Sr2V2O7 (space group C2/m) was studied in PET-OMat-S (machine-learned potential), where its conventional cell volume equals 378.9 Å³ and its number of formula units Z equals 2.
Within PBE, MoSiC2 (space group No. 115) is found to have a cell volume of 47.56 Å³, a number of atoms in the cell of 4 and a volume per atom of 11.89 Å³.
Within PBEsol, pyrite-type PdAs2 is found to have a conventional cell volume (12 atoms) of 214.5 Å³.
Within PBEsol, CdSiPAs (space group I212121) is found to have a volume of the conventional unit cell (Z = 4) of 355.5 Å³ and a volume per atom of 22.22 Å³.